Zr2Ti2CN in Cmmm was studied in PBEsol+DMFT, where its coefficient of the T-linear term in the electronic heat capacity equals 9.924 mJ/(mol K²).